Nd5Ge3C (P63/mcm) was studied in r2SCAN, where its permittivity at 633 nm (ε1) equals 6.7 and its permittivity at 633 nm (ε2) equals 15.
Sc6AgAl2 (P42/mnm, tetragonal) was studied in r2SCAN, where its states at the Fermi level equals 0.87 per eV per atom.
Within r²SCAN+rVV10 with HSE06 band edges, CuZn(110) on SrMoO4(112) (scheelite structure) is found to have an electron barrier of 1.10 eV.
Hf3Zr2Hg4C4 (R-3m) was studied in r2SCAN, where its formation energy equals -0.72 eV/atom.
Within r2SCAN, Ag4AuIn (C2/m, monoclinic) is found to have a mean Bader charge (Ag) of -0.02 e, a mean Bader charge (Au) of -0.49 e and a mean Bader charge (In) of 0.55 e.
AgCu2 (Cmcm, orthorhombic) was studied in EAM (force field) (remark: without LO-TO splitting), where its highest zone-center phonon frequency equals 228 cm-1.
Within r²SCAN+rVV10 with HSE06 band edges, hexagonal Zr(0001)/rhombohedral RbLuO2(0001) (remark: this method failed a lab check: a barrier's change between two metals on one substrate) is found to have an electron barrier of 4.42 eV and a hole barrier of 0.75 eV.
Pb2CdS3 (Cmcm, orthorhombic) was studied in PBEsol (remark: doubtful), where its mean electronic relative permittivity equals 14.86 and its long-wavelength refractive index (mean over directions) equals 3.855.
Within r2SCAN, Rh6Zn5B (Immm) is found to have a mean interband ε2 from 800 to 2500 nm of 26.
Within r²SCAN+U, MnAlO(PO4) (P21/c, monoclinic) is found to have an energy above hull of 0.0 meV/atom and a density of 3.05 g/cm³.
Mo6AlSi (P4/mmm, tetragonal) was studied in BLYP (remark: doubtful: it includes the strain energy of another functional's geometry), where its formation energy equals 0.13 eV/atom.
Within r²SCAN+rVV10, YInGa2Cl6 (R3, rhombohedral) is found to have a calculated least direct gap of 3.33 eV.
Rb2MgHgF6 (Fm-3m, cubic) was studied in r²SCAN with spin–orbit coupling, where its valence spin splitting equals 0.00 meV, its valence spin splitting coefficient α equals 0.00 eV Å, its conduction spin splitting equals 0.00 meV and its conduction spin splitting coefficient α equals 0.00 eV Å.
Ba3Ca12Mg (P4/mmm, tetragonal) was studied in r2SCAN, where its unscreened plasma energy of free electrons equals 1.90 eV, its least unscreened plasma energy over polarisations equals 1.72 eV, its lowest plasmon equals 8.15 eV, its plasmonic quality −ε1/ε2 at 633 nm equals 1.4, its sunlight absorbed by an opaque piece equals 32 % and its daylight through a 10 nm film equals 59 %.
MnIn2F8 (C2/m, monoclinic) was studied in r²SCAN+U, where its electrons per atom (filled shells, F 2p) equals 5.6 and its band centre from the valence band top (filled shells, F 2p) equals -4.32 eV.
Within HSE06 with spin–orbit coupling, the In0.125Ga0.875As0.6875Sb0.3125/Al0.6875Ga0.3125As0.75Sb0.25 interface, coherently strained to (001)-oriented InP is found to have an electron barrier from the first layer into the second of 0.556 eV, a hole barrier from the first layer into the second of 0.349 eV, a calculated first layer's gap of 0.592 eV and a calculated second layer's gap of 1.497 eV.